VMnCoNi [Pmmm] was studied in r2SCAN (remark: doubtful: it relaxed to a cell whose proportions differ from the given one's by over 8%), where its cell volume V (Z = 1) equals 47.40 Å³.
triclinic AgAlIBr3 [P1] was studied in HSE06, where its cell volume V (6 atoms) equals 230.3 Å³ and its volume per atom equals 38.39 Å³.
cubic Mg6Ni16Ge7 [Fm-3m] was studied in PBE, where its cell volume V (Z = 4) equals 1534 Å³.
orthorhombic K2PdSe2 [Immm] was studied in r2SCAN, where its cell volume V equals 271.1 Å³ and its number of formula units Z equals 2.
Sn2Ge3Se2Te3 [Cm] was studied in SevenNet-l3i5 (machine-learned potential), where its cell volume V (20 atoms) equals 573.7 Å³.
trigonal VTa2C3 [P-3m1] was studied in MACE-MPA-0 (machine-learned potential), where its cell volume V equals 125.9 Å³ and its number of formula units Z equals 2.
Zr2Ta4Al3C3 [C2/c] was studied in r2SCAN, where its cell volume V (Z = 4) equals 724.3 Å³.
Within r2SCAN, cubic Sr2MnSbO6 [Fm-3m] is found to have a cell volume V of 496.4 Å³ and a number of atoms in the cell of 40.